First-principles data

compound	symmetry	functional	polar optical phonon (POP) fraction of intrinsic electron scattering at 600 K [%]	n-type power factor anisotropy at 600 K (AMSET, best-axis peak over worst-axis value at the same doping)	AMSET power factor at 600 K and optimal electron doping along the most favourable axis [μW/(cm K²)]	σ (AMSET, ne = 10¹⁹ cm⁻³, T = 600 K) [S/cm]	μe (n = 10¹⁹ cm⁻³, 600 K, AMSET) [cm²/(V s)]
Cd2ZnS3	Imm2	AMSET without the carriers' screening of phonons (r²SCAN's bands fitted to HSE06's, with spin-orbit coupling)	95	1.0	3.5	98	61
ZnBeSe2	I-42d	AMSET without the carriers' screening of phonons (r²SCAN's bands fitted to HSE06's, with spin-orbit coupling)	97	1.0	15.2	72	45
InSb3Se6	P21/m	AMSET without the carriers' screening of phonons (r²SCAN's bands fitted to HSE06's, with spin-orbit coupling)	94	17.2	13.4	52	32